With r2SCAN, we obtain for AgGa3Al3 in P-1 a hull distance of 107 meV/atom, a cohesive energy (E$_{coh}$) of 3.07 eV per atom, a DOS at the Fermi level of 0.34 per eV per atom, a bare Sommerfeld coefficient of 5.67 mJ/(mol K²) and a mass density of 5.63 g/cm^3.
With r2SCAN, we obtain for Ga$_4$Ti$_5$Zn in #123 a hull distance of 15 meV/atom, a cohesive energy (E$_{coh}$) of 4.10 eV per atom, a DOS at the Fermi level of 0.51 per eV per atom, a bare Sommerfeld coefficient of 12.1 mJ/(mol K²) and a mass density of 6.27 g/cm^3.